Computed values

Task: estimate the PBEsol result for Ga3Zn (space group Pm-3m).
Answer: net magnetic moment 0.00 μB/formula unit

Task: estimate the PBEsol result for Bi2HoO4Cl (space group P4/mmm) (remark: other calculations of this phase find no net moment).
Answer: net magnetic moment 4.00 μB per formula unit

Q: What does r2SCAN give for Zr3ON3I (space group Cmcm)?
A: The total spin moment is 0.00 μB per formula unit.

Q: What does r2SCAN give for Au3Pd (space group I4/mmm)?
A: The net magnetic moment is 0.00 μB/formula unit.

Task: estimate the r2SCAN result for Mg2Cs3F7 (space group I4/mmm).
Answer: magnetic moment 0.00 μB per formula unit

Q: What does PBEsol give for CsCdSbS3O12 (space group P6_3)?
A: The total spin moment is 0.00 μB per formula unit.

Q: What does PBEsol give for Co5Cu (space group C2/m) (remark: another spin order may be lower)?
A: The magnetic moment is 7.88 μB per formula unit.

Q: What does r²SCAN+rVV10 give for Cs2AuF (space group R-3m)?
A: The total magnetic moment is 0.00 μB per formula unit.